formula & symmetry & theory & 400–700 nm absorption cross section per volume of a sphere in water in the small-particle limit [μm²/μm³] & 700–1350 nm absorption cross section per volume of a sphere in water in the small-particle limit [μm²/μm³] \\
\hline
In$_{12}$Sn$_{6}$Bi & R-3m & r2SCAN & 7.0 & 1.8 \\